Computed values

## RbTlPtI6 in F-43m
PW91 results
volume of the conventional unit cell (36 atoms): 1467 Å³

## S in Pm-3m
AM05 results
volume of the conventional unit cell: 16.32 Å³
number of atoms in the cell: 1

## Sr3RhAu2 in Pnma
r2SCAN results
volume of the conventional unit cell: 690.5 Å³
number of atoms in the cell: 24

## Pb2SnSTeSe in Imm2
MACE-MPA-0 (machine-learned potential) results
volume of the conventional unit cell: 365.7 Å³
number of formula units Z: 2